DFT results

Compound; Symmetry; Case; Functional; Remark; Result
C12H12B2F4N4O; P21, No. 4; -; r2SCAN+rVV10 shifted to the HSE06 gap; -; "index of refraction along b at a wavelength of 589 nm 1.71; refractive index at 589 nm at 35° to the c axis 1.79; n(589 nm) at 14° from the a axis 2.35"
La12Ru36Si23B; P-6m2; -; r2SCAN; -; net spin moment 0.00 μB per atom
MgAg(110) (Pm-3m) on top of BaTiO3(110) (P4mm); -; -; r2SCAN+rVV10; this method failed a lab check: work of separation; separation work 1.48 J m⁻²
TaTiCo3Cu; R3m, No. 160; uniaxial [0001] strain of +2.4%; r2SCAN; -; volume 12.5 Å^3/atom
ζ-Mn2N; Pbcn; -; r2SCAN; -; "V_zz(Mn) -6.18 ×10²¹ V/m²; η_Q(Mn) 0.60; Mn quadrupolar coupling magnitude 49.3 MHz; highest ν_NQR(Mn) 13.9 MHz; V_zz(N) 0.80 ×10²¹ V/m²; η_Q(N) 0.44"
SnO(001) (P4/nmm) on top of MoS2(0001) (R3m); -; -; r2SCAN+rVV10; -; "separation work 0.29 J m⁻²; shortest interatomic distance across the interface 3.74 Å; interface dipole Δ -0.39 eV"
Si5C; P-4m2, No. 115; sulfur-for-carbon substitution, 1/8 substitution; HSE06; -; DOS near E_F (about ±0.4 eV) 0.106 states/eV per atom
MnGe(SO4)3; R3c, No. 161; -; r2SCAN+U; -; "shear modulus 32.4 GPa; elastic modulus (E) 83.7 GPa; Poisson ratio 0.29; mass density 3.16 g cm⁻³; incompressibility K 53.1 GPa; Ranganathan–Ostoja-Starzewski anisotropy index 3.0"
Sc2Al3BN6; R3, No. 146; -; SOGGA; -; directional harmonic mean hole mass ⟨1/m_h*⟩⁻¹ 3.106 m₀
LuSeCl; Pmmn; -; MS2; doubtful; effective mass of electrons 1.53 m₀
Cs2MgBr2Cl2; I4/mmm, No. 139; -; HSE06+BSE; -; "E_b (lowest direct exciton) 0.732 eV; lowest dipole-allowed exciton energy 4.824 eV; index of refraction at 589 nm (excitons included) 1.838"
NiRh2Pd2; P-3m1, No. 164; -; r2SCAN; -; density of states at the Fermi level 1.10 per eV per atom
Mg5Zn2Sn; I4/mcm, No. 140; -; r2SCAN; -; calculated band gap with SOC 0.00 eV
YSc3O6; P21/m; -; r2SCAN; -; averaged LO-phonon energy E_LO 80 meV
MgGaRhO4; P4122, No. 91; -; r2SCAN; -; "ratio of bulk modulus to shear modulus 2.41; P-wave velocity V_P 7.26 km/s; transverse sound velocity 3.75 km/s; v_m 4.20 km/s; T_Debye 572 K; theoretical minimum κ_L 1.7 W/(m·K)"
aluminum thiophosphate; P-42c, No. 112; sulfur-on-aluminum antisite, under the most favorable growth conditions for the defect; r2SCAN+rVV10 with HSE06 band edges; -; defect formation energy E^f for a mid-gap Fermi level 1.07 eV